First-principles data

cubic Co5 Ni1 Se8 [F-43m]
functional: MACE-MPA-0 (machine-learned potential)
lowest optical phonon frequency at Γ (imaginary shown as negative): 92.13 cm-1

orthorhombic Ge1 Hf1 Mo1 [Pnma]
functional: DFT (PBEsol)
lowest optical phonon frequency at Γ (imaginary shown as negative): 83.06 cm-1

orthorhombic Lu1 O3 [Cmcm], +2% biaxial strain parallel to (001), zero out-of-plane strain
functional: DFT (PBEsol)
lowest optical phonon frequency at Γ (imaginary shown as negative): -215.4 cm-1

rhombohedral Co2 Ge2 Ni1 [R3m], at a pressure of 12 GPa
functional: hybrid DFT (HSE06)
lowest optical phonon frequency at Γ (imaginary shown as negative): 143.0 cm-1

tetragonal Cu2 Sc3 Zr1 [P4/mmm]
functional: DFT (r2SCAN)
lowest optical phonon frequency at Γ (imaginary shown as negative): 93.84 cm-1

cubic Ba2 Rh1 [Fm-3m], same cell size and shape as Sr2Rh
functional: PET-OMat-S (machine-learned potential)
lowest optical phonon frequency at Γ (imaginary shown as negative): 91.97 cm-1

SrZnSO5 [C2/c]
functional: hybrid DFT (HSE06)
lowest optical phonon frequency at Γ (imaginary shown as negative): -290.5 cm-1

orthorhombic Ir5 Ta3 [Amm2], at a pressure of 12 GPa
functional: hybrid DFT (HSE06)
lowest optical phonon frequency at Γ (imaginary shown as negative): 90.78 cm-1

Y2GeSi2 [Immm]
functional: DFT (PBEsol)
lowest optical phonon frequency at Γ (imaginary shown as negative): 93.49 cm-1
EPC constant λ: 0.267
average distance an electron travels between collisions at 300 K: 11.15 nm

orthorhombic ordered In0.75Al0.25 [Cmmm]
functional: optPBE-vdW
lowest optical phonon frequency at Γ (imaginary shown as negative): -33.43 cm-1

cubic B3 In1 N4 [P-43m], at a pressure of 6 GPa
functional: DFT (r2SCAN)
lowest optical phonon frequency at Γ (imaginary shown as negative): 279.1 cm-1
lattice thermal conductivity at 300 K, averaged over x, y and z: 14.58 W/(m·K)
Tr(κ_L)/3 at 300 K with zero isotopic mass variance: 14.70 W/(m·K)

Y2Zn6Sn [P-3m1]
functional: DFT (PBEsol)
lowest optical phonon frequency at Γ (imaginary shown as negative): 84.29 cm-1
phonon-limited basal-plane resistivity at 300 K: 35.00 micro-ohm cm
phonon-induced electrical resistivity in the c direction at 300 K: 36.41 micro-ohm cm
EPC constant λ: 0.632
average distance an electron travels between collisions at 300 K: 3.834 nm

orthorhombic N1 Ti4 [Cmmm]
functional: hybrid DFT (HSE06)
lowest optical phonon frequency at Γ (imaginary shown as negative): 94.14 cm-1

trigonal Ca2 In2 S5 [P-3m1], biaxial ε_∥ = -1.6%, (0001) plane
functional: rVV10
lowest optical phonon frequency at Γ (imaginary shown as negative): 27.91 cm-1

tetragonal As1 Co4 Ni4 P3 [I4mm], at a pressure of 10 GPa
functional: PET-OMAD-S (machine-learned potential)
lowest optical phonon frequency at Γ (imaginary shown as negative): 79.34 cm-1

MnNb2Rh3 [P4/mmm]
functional: DFT (r2SCAN)
remark: not the ground state
lowest optical phonon frequency at Γ (imaginary shown as negative): 88.28 cm-1

tetragonal Ag7 Ni1 [I4/mmm]
functional: DFT (PBEsol)
lowest optical phonon frequency at Γ (imaginary shown as negative): 86.66 cm-1

monoclinic Pt2 S1 Se5 Zr1 [Cm]
functional: PET-OMAD-S+D3(BJ) (machine-learned potential)
remark: doubtful: it relaxed to a cell whose proportions differ from the given one's by over 8%
lowest optical phonon frequency at Γ (imaginary shown as negative): 51.66 cm-1

BaCa3Al8 [P3m1]
functional: DFT (PBEsol)
lowest optical phonon frequency at Γ (imaginary shown as negative): 97.25 cm-1
phonon-limited basal-plane resistivity at 300 K: 25.79 micro-ohm cm
phonon-induced electrical resistivity in the c direction at 300 K: 44.68 micro-ohm cm
EPC constant λ: 0.433
average distance an electron travels between collisions at 300 K: 6.076 nm

TaCr2AlC2 [P63/mmc]
functional: hybrid DFT (HSE06)
lowest optical phonon frequency at Γ (imaginary shown as negative): 49.04 cm-1

rhombohedral Mg2 S5 Sn3 [R-3m]
functional: DFT (PBEsol)
lowest optical phonon frequency at Γ (imaginary shown as negative): 48.35 cm-1

VGaF6 [R-3], +0.75% biaxial strain in the (0001) plane
functional: SevenNet-l3i5 (machine-learned potential)
lowest optical phonon frequency at Γ (imaginary shown as negative): 61.26 cm-1

hexagonal Ag1 Al1 Zn1 [P-6m2]
functional: DFT (r2SCAN)
lowest optical phonon frequency at Γ (imaginary shown as negative): -38.81 cm-1

rhombohedral Cu1 Zn5 [R32]
functional: SevenNet-l3i5 (machine-learned potential)
remark: doubtful: it relaxed to a cell whose proportions differ from the given one's by over 8%
lowest optical phonon frequency at Γ (imaginary shown as negative): 61.98 cm-1

CaAgGa3 [I-4m2]
functional: PET-OMat-S (machine-learned potential)
lowest optical phonon frequency at Γ (imaginary shown as negative): 57.94 cm-1

cubic antiperovskite Sr3SiO [Pm-3m]
functional: DFT (PBEsol)
lowest optical phonon frequency at Γ (imaginary shown as negative): 69.19 cm-1

β-Ga2O3 [C2/m], +2.4% biaxial strain in the (100) plane
functional: DFT (PBEsol)
lowest optical phonon frequency at Γ (imaginary shown as negative): 103.6 cm-1
mean clamped-ion dielectric constant: 4.263
isotropically averaged refractive index n(λ → ∞): 2.065
measured: unstrained Ga2O3 (β, C2/m): electronic permittivity = 3.57, refractive index = 1.89

rhombohedral Cu2 F6 Te1 [R-3]
functional: rVV10
lowest optical phonon frequency at Γ (imaginary shown as negative): -51.50 cm-1

Au4O3 [I41/amd]
functional: MACE-MPA-0 (machine-learned potential)
lowest optical phonon frequency at Γ (imaginary shown as negative): 34.61 cm-1

tetragonal Hg3 Se1 Te2 [I-4m2], -2.25% [100] uniaxial strain
functional: Stillinger-Weber (force field)
lowest optical phonon frequency at Γ (imaginary shown as negative): 44.62 cm-1

cubic P4 Pb3 [P-43m]
functional: PET-OMat-S (machine-learned potential)
lowest optical phonon frequency at Γ (imaginary shown as negative): 71.70 cm-1

orthorhombic P1 S2 Sc3 [Immm]
functional: DFT (PBEsol)
lowest optical phonon frequency at Γ (imaginary shown as negative): 144.3 cm-1